Al₃In₃Lu₂ (space group Pmm2) was studied in WC, where its unit cell volume equals 164.5 Å³, its number of atoms in the cell equals 8 and its volume per atom equals 20.56 Å³.
Within DFT-PBE, Ag₂Sc (space group I4/mmm) is found to have a unit cell volume of 114.2 Å³ and a number of formula units Z of 2.
Within DFT-HSE06, Hg₂Cd₂MgSe₅ (space group R3m) is found to have a volume of the unit cell (hexagonal axes) of 860.2 Å³ and a number of atoms in the cell of 30.
Within DFT-PBEsol, Ti₂LaLiO₆ (space group R3) is found to have a unit cell volume (hexagonal axes, Z = 3) of 336.6 Å³.
PtK₂C₂ (space group P-3m1) was studied in DFT-PBEsol, where its cell volume equals 116.7 Å³ and its number of atoms in the cell equals 5.
Within DFT-PBEsol, ScLuMg₆ (space group P-6m2) is found to have a conventional cell volume of 184.6 Å³ and a number of atoms in the cell of 8.
Within DFT-r2SCAN, SnSr (space group Cmcm) is found to have a unit cell volume of 279.0 Å³, a number of atoms in the cell of 8 and a volume per atom of 34.88 Å³.
Within PET-OMat-S (machine-learned potential), B₃P₂Sb (space group P3m1) is found to have a volume of the conventional unit cell (Z = 1) of 83.37 Å³.
AgSi₁₅C₁₆ (space group Cm) was studied in DFT-r2SCAN, where its unit cell volume (64 atoms) equals 680.3 Å³.
TiHfPb₂O₆ (space group P4/mmm) was studied in DFT (LDA), where its volume of the conventional unit cell equals 127.1 Å³, its number of formula units Z equals 1 and its volume per atom equals 12.71 Å³.
Within DFT-PBE, Sn₂PbSrO₆ (space group Pmm2) is found to have a cell volume V (Z = 1) of 141.5 Å³.
Within DFT-PBEsol, Nb3Au (space group Pm-3n) is found to have a volume of the conventional unit cell (8 atoms) of 138.6 Å³.
NbP (space group P-6m2) was studied in DFT-PBE, where its unit cell volume equals 32.15 Å³, its number of formula units Z equals 1 and its volume per atom equals 16.07 Å³.
Al₂GaInSb₄ (space group Cm) was studied in DFT-PBEsol, where its unit cell volume equals 482.7 Å³ and its number of formula units Z equals 2.
LuLa₃O (space group Pm-3m) was studied in DFT-r2SCAN, where its unit cell volume (Z = 1) equals 138.2 Å³.
Within PET-OMat-S (machine-learned potential), huebnerite WMnO₄ (remark: not the ground state) is found to have a cell volume V of 146.4 Å³, a number of formula units Z of 2 and a volume per atom of 12.20 Å³.